C16H6AuCuF10N2 (P1) by r2SCAN+rVV10 -> average Bader charge of Cu 0.78 e, average Bader charge of Au 0.14 e, average Bader charge of C 0.49 e, average Bader charge of N -1.39 e, average Bader charge of H 0.13 e, average Bader charge of F -0.68 e
Au6InSn3 (Cmc21) by optPBE-vdW -> mean density of states in a window of roughly ±0.4 eV centred on E_F 0.357 states/eV per atom
tetragonal Ni2O(SO4) (I4_1/amd) by r2SCAN+U -> maximum sphere-projected spin moment 1.69 μ_B, average spin splitting in the highest 1 eV of occupied states 0.122 eV, avg. spin splitting (CBM to CBM + 1 eV) 0.13 eV, total energy of the lowest non-AM ordering minus that of the lowest AM ordering 0.5 meV per magnetic atom
C2/c Ta2O5(110) deposited on Cm AlGa3N4(010) [wurtzite (11-20)] by r2SCAN+rVV10 -> W_sep 1.54 J/m^2, shortest film–substrate distance 1.80 Å, interface dipole barrier -0.16 eV
monoclinic Ba2BiTaO6, Pb-on-Bi substitution (PbBi), in the growth regime where the defect forms most readily by r2SCAN with HSE06 band edges (remark: The perfect crystal gains by a distortion that a defect or a carrier set off in another calculation, so it is probably unstable at 0 K, and these numbers are for the undistorted form) -> defect formation energy at the valence band maximum (q = -1) 1.36 eV
LiIn3P2Te2 (P-4m2) by r2SCAN -> m_h* (harmonic average over directions) 0.306 mₑ
Sr3Cu2RuO9 (P-3m1) by r2SCAN+U -> net magnetic moment μ 0.0 μ_B/atom
orthorhombic Ba4RhSbO8 (Cmmm) by r2SCAN -> calculated smallest valence-to-conduction band separation at the same k-point 0.74 eV, calculated band-gap energy (incl. SOC) 0.49 eV
rhombohedral Y2O3 (R-3c) by r2SCAN -> G 67 GPa, elastic modulus 174 GPa; vs experiment: Y2O3 (Ia-3): shear modulus 67 GPa; Y2O3 (cubic, Ia-3): Young's modulus 179 GPa (ceramic)
trigonal In7Pb2 (P-31m) by r2SCAN -> lowest zone-center optical phonon frequency (negative if imaginary) 22.42 1/cm
trirutile ZnTa2O6 by PBEsol -> modulus of rigidity (Hill average) 84.75 GPa, Hill-averaged Young's modulus 222.8 GPa, elastic stiffness coefficient c11 251.5 GPa, elastic stiffness coefficient c12 166.2 GPa
C in place of N at the interface of TiN(111) on GaN(10-10), 3.03×10¹⁴ per cm² by r2SCAN (remark: the contact is strongly strained; a lone dopant may differ; an idealized interface; this method failed its lab check on Si and Ge) -> dopant energy on the N sublattice deep inside GaN, relative to the primary interface site 1.32 eV, substitutional impurity energy on the nitrogen site in the sixth atomic plane of GaN, referenced to the principal interface site 1.16 eV, ΔE vs. main interface site (N site, 3rd atomic layer of GaN) 0.87 eV, energy difference ΔE (N site in the 2nd GaN atomic plane minus main interfacial site) 0.22 eV, total energy with the impurity replacing N in the first atomic layer of GaN minus that with it at the main interface site 0.59 eV, total energy with the impurity replacing N in the first atomic layer of TiN minus that with it at the main interface site 0.39 eV
tetragonal La3Ge6N11 (P4bm), neutral vacant La site (VLa), Wyckoff 4c, x = 0.18, y = 0.68, z = 0.01, lanthanum-rich by r2SCAN -> defect formation energy (no ionic relaxation) 11.37 eV, ΔM_tot 1 μ_B
Ca3Fe2TiO8 (P21) by r2SCAN+U -> net magnetic moment μ 0.0 μ_B/atom
Y4Sb2AsS (P2/m) by r2SCAN+rVV10 -> elastic stiffness constant C11 137 GPa, elastic stiffness constant C12 38.0 GPa, elastic stiffness constant C13 53.5 GPa, elastic stiffness constant C22 137 GPa, elastic stiffness constant C23 53.5 GPa, elastic stiffness constant C33 126 GPa
cuspidine (Ca4Si2O7F2), vacant Si site (VSi), atomic position 4e: 0.23, 0.19, 0.63 by r2SCAN with HSE06 band edges -> zero-phonon line for electron capture in charge state -1 3.37 eV, lattice relaxation energy for electron capture by the -1 charge state 2.32 eV, E_em (radiative e⁻ capture, initial charge -1) 1.05 eV, free-to-bound emission linewidth at 300 K (electron capture in charge state -1) 0.94 eV
tetragonal ScHf4NbSi4 (P4/m) by r2SCAN -> magnetic polarization J 0.048 T, spin polarization at E_F 6 %
beta-Y(BH4)3, Mg-on-Y substitution (MgY), Δμ from equilibrium with the host's decomposition products by r2SCAN with HSE06 band edges -> energy of defect formation with the Fermi level at the gap centre 2.86 eV
KLi3B4O8 (R-3), at 600 K by r2SCAN -> median mean free path of heat carriers 13 nm, median v_g of heat-carrying phonons 3.6 km s⁻¹, median phonon scattering time for heat-carrying modes 2.7 ps
tetragonal IrPd2Zn (I4/mmm) by PBEsol+DMFT -> largest screened d-shell local moment in the paramagnetic phase 0.040 μ_B, maximum instantaneous local moment of a d shell 0.703 μ_B, m*/m_band 1.030
orthorhombic IrPSe (Pbca) by r2SCAN -> energy above the hull (EAH) 14 meV atom⁻¹, cohesive energy E_c 5.09 eV per atom, density 9.90 g cm⁻³, energy of formation including the spin-orbit interaction -0.733 eV per atom; vs experiment: IrPSe (pyrite-type derivative): density 10.3 g/cm³ (298 K, ordered, X-ray density)
tetragonal CdPb4SSe4 (I4/m) by PBEsol -> m_h* (harmonic average over directions) 0.239 mₑ
trigonal LaMgPt2Ga2 (P-3m1) by r2SCAN -> size of the Mg NMR quadrupolar coupling C_Q 2.19 MHz, highest nuclear quadrupole resonance frequency of magnesium 0.657 MHz, principal component of the electric field gradient at the gallium site 8.67 ×10²¹ V/m², asymmetry parameter of the electric field gradient at Ga 0.00, size of the Ga NMR quadrupolar coupling C_Q 35.8 MHz, highest nuclear quadrupole resonance frequency of gallium 17.9 MHz
tetragonal Ba2ZrPbO6 (P4/mmm) by MACE-MPA-0 (machine-learned potential) -> modulus of rigidity (Hill average) 64.82 GPa, Hill-averaged Young's modulus 164.6 GPa, elastic stiffness coefficient c11 223.3 GPa, elastic stiffness coefficient c12 66.90 GPa, elastic stiffness coefficient c13 67.65 GPa, elastic stiffness coefficient c33 220.8 GPa